First-principles data

IrZr6P2 (space group P-62m, #189) by r²SCAN => energy above hull (E_hull) 67 meV/atom, atomisation energy per atom 6.32 eV per atom, Fermi-level density of states 0.93 per eV per atom, γ_band 19.62 mJ/(mol K²), calculated density 7.68 g/cm³, DFT+SOC formation energy -0.987 eV per atom
InMgAgSe3 (space group Cm, #8) by r²SCAN+rVV10 => phonon contribution to the entropy (T = 50 K) 48.0 J/(mol K), phonon contribution to the entropy (T = 100 K) 104.4 J/(mol K), phonon contribution to the entropy (T = 200 K) 187.8 J/(mol K), phonon contribution to the entropy (T = 298 K) 243.0 J/(mol K), phonon contribution to the entropy (T = 600 K) 344.4 J/(mol K), phonon contribution to the entropy (T = 1000 K) 420.0 J/(mol K)
Bi2SmO4Br (space group P4/mmm, #123) by r²SCAN => phonon contribution to the entropy (T = 50 K) 29.6 J/(mol K), phonon contribution to the entropy (T = 100 K) 81.6 J/(mol K), phonon contribution to the entropy (T = 200 K) 167.2 J/(mol K), phonon contribution to the entropy (T = 298 K) 231.2 J/(mol K), phonon contribution to the entropy (T = 600 K) 359.2 J/(mol K), phonon contribution to the entropy (T = 1000 K) 459.2 J/(mol K)
Co3GaAl2 (space group P4/mmm) by PBEsol+DMFT => Sommerfeld coefficient γ 8.004 mJ/(mol K²)
Pd3B (space group Pnma, #62) by a learned potential, harmonic, on a structure that the potential relaxed and DFT didn't => upper-to-lower edge frequency ratio of the lowest phonon band gap (machine-learning potential, 1 if no gap) 1.4, MLIP zero-point energy E_ZPE 40.4 meV/atom, vibrational entropy at 298 K from a machine-learning potential 117.6 J/(mol K)
MgAl2S4 (space group I-4) by r²SCAN, harmonic, at constant volume => constant-volume heat capacity at 298 K (r2SCAN, harmonic approximation) 147.0 J/(mol K)
Ga3Nb (space group I4/mmm, #139) by PBEsol+DMFT => Sommerfeld coefficient γ 1.820 mJ/(mol K²)
Ag2CuZr (space group Pmm2, #25) by r²SCAN => energy above hull (E_hull) 102 meV/atom, atomisation energy per atom 3.83 eV per atom, Fermi-level density of states 0.46 per eV per atom, γ_band 4.28 mJ/(mol K²), calculated density 8.94 g/cm³
RuCrVNb (space group P4mm, #99) by r²SCAN => energy above hull (E_hull) 78 meV/atom, atomisation energy per atom 5.39 eV per atom, Fermi-level density of states 0.55 per eV per atom, γ_band 5.16 mJ/(mol K²), calculated density 8.76 g/cm³
ordered RuGe0.5Si0.5 (space group P4/mmm, #123) by r²SCAN => energy above hull (E_hull) 61 meV/atom, atomisation energy per atom 5.69 eV per atom, Fermi-level density of states 0.15 per eV per atom, γ_band 0.68 mJ/(mol K²), calculated density 9.67 g/cm³
Cu3Ni2Ca (space group P6/mmm, #191) by r²SCAN => energy above hull (E_hull) 24 meV/atom, atomisation energy per atom 3.93 eV per atom, Fermi-level density of states 0.45 per eV per atom, γ_band 6.36 mJ/(mol K²), calculated density 6.87 g/cm³
AuCuBaGe2 (space group I-4m2, #119) by r²SCAN => energy above hull (E_hull) 52 meV/atom, atomisation energy per atom 3.85 eV per atom, Fermi-level density of states 0.35 per eV per atom, γ_band 4.10 mJ/(mol K²), calculated density 8.39 g/cm³, DFT+SOC formation energy -0.429 eV per atom